DFT results

- HgAs2O6 (P-31m, #162), (10-12)-oriented surface: r2SCAN+rVV10 surface energy 0.85 J/m^2
- NaTl2YF6 (C2/m): DFT (r2SCAN) minimum yttrium–fluorine bond distance d_min 2.17 Å, minimum sodium–fluorine bond distance d_min 2.28 Å, minimum thallium–fluorine bond distance d_min 2.82 Å
- Mg3WN4 (Pmn21), (110) surface: DFT (r2SCAN) surface energy 1.28 J/m^2
- non-crystalline Si0.75Sr0.25Ox: a learned potential volumetric mass density 2.835 g cm⁻³, number density (ρN) 66.168 atoms/nm³, mean coordination of the cations 4.656
- CsGdCdS3 (Cmcm, #63): r2SCAN+rVV10 average Bader charge of Cs 0.83 e, average Bader charge of Gd 1.93 e, average Bader charge of Cd 0.77 e, average Bader charge of S -1.18 e
- TiTaMo2 (Fm-3m, #225): DFT (r2SCAN) modulus of rigidity (G) 42.0 GPa, Young's modulus 118 GPa, Poisson's ratio σ 0.41, ρ_calc 10.8 g cm⁻³, bulk modulus of elasticity 209 GPa, AU 0.57
- MgHf2Ir2 (P4/mbm), 193Ir Mössbauer spectrum: DFT (r2SCAN) δ(Ir) relative to metallic Ir 1.55 mm/s
- C24H24N6O8S2Zn (P-1): r2SCAN+rVV10 E_above_hull 241 meV atom⁻¹, cohesive energy of the solid 4.90 eV atom⁻¹, ρ_calc 1.86 g cm⁻³
- Ag2BeSiS4 (I-4, #82): DFT (r2SCAN) effective e33 along the optimum direction 0.27 C/m², maximum d33 over all directions 5.5 pC/N, largest piezoelectric shear constant d 13.3 pC/N, abs(dh) 0.0 pC/N, largest longitudinal piezoelectric voltage constant 70.6 mV m/N, (k_t²)_max 0.8 %
- CaZn2Si2 (P4/nmm, #129): DFT (r2SCAN) average Bader volume per Ca atom 13.8 Å3, average Bader volume per Zn atom 15.9 Å3, average Bader volume per Si atom 21.9 Å3
- La6P2N (P21/c): r2SCAN+rVV10 D(EF) 0.72 per eV per atom
- Ir(111)/B-terminated aluminium diboride-type AlB2(0001): r2SCAN+rVV10 separation between the metal and substrate slabs 1.90 Å